Computed values

When LaMn3Cr4O12 (Im-3) is calculated with hybrid DFT (HSE06), the computed least direct gap is 3.37 eV.